## YBiIn2O6 [P-6m2], 2 + 2 superlattice
r²SCAN results
volume: 15 Å³ per atom

## BiCuPdS₃ [#19]
r²SCAN results
mean electron effective mass: 0.65 electron masses